Simulation summary

1. InCrTe$_3$ (P2$_1$/m): r2SCAN+rVV10 DOS(E$_F$) (with SOC) 0.23 per eV per atom